First-principles data

Crystal  Symmetry  Case  Method  Cubic-to-harmonic force ratio in percent at classical thermal displacements  Four-phonon percentage of the total scattering rate of heat-carrying phonons  Wave-like tunneling share of κL in percent
MnGa2Se2S2  P1  at 600 K  DFT (r2SCAN)  27  15  3
Rb2Tl2PdO6  C2/m  at T = 600 K  DFT (r2SCAN)  24  17  17